Computed values

Crystal & Space group & System & Theory & Remark & Surface IP [eV] \\
\hline
KCdSbCl6 & P312 & (11-20) surface, 13.7 Å film & DFT (PBEsol) & - & 6.69 \\
NdSBr & #14 & (10-1) facet, terminated by Br over Nd, from the bulk band edges & HSE06 hybrid DFT & 4f levels left out & 6.48 \\
Al2CS & #166 & (0001) facet & r2SCAN meta-GGA & - & 5.84 \\
AgCuF3 & Pnma & (100) surface, 11.1 Å film & HSE06 hybrid DFT & doubtful & 7.53 \\
YInO3 & #185 & (10-10) facet, terminated by O over YInO, O and YInO3, from the bulk band edges & HSE06 hybrid DFT & - & 6.21 \\
BeGeAsP & Cc & (010) surface, ending in BeP over GeAs, from the bulk band edges & HSE06 hybrid DFT & - & 5.55 \\
Ba4PI5 & #12 & (100) facet, 10.1 Å film & r2SCAN+rVV10 & - & 4.85 \\
zircon-type HoVO4 & - & (110) facet, terminated by 2 O over HoV, from the bulk band edges & r2SCAN meta-GGA & 4f levels left out & 8.23 \\
CoSO4 & #62 & (100) facet, terminated by a half layer of Co over 3 O, from the bulk band edges & r2SCAN+U & - & 7.76 \\
Ba3Y2O6 & I4/mmm & (001) surface, ending in O over Ba, from the bulk band edges & r2SCAN meta-GGA & - & 4.28 \\
Cu2CdSnSeS3 & Cm & (010) surface, ending in CdSnSeS over CuS, from the bulk band edges & r2SCAN meta-GGA & - & 5.26 \\
K2V3O8 fresnoite & - & (100) facet, terminated by O over K, from the bulk band edges & HSE06 hybrid DFT & - & 6.25 \\